Calculated properties

We ran r2SCAN+U on Rb$_{3}$Cr(OH)$_{6}$ (R$\bar{3}$c) and found that its compression modulus is 28 GPa.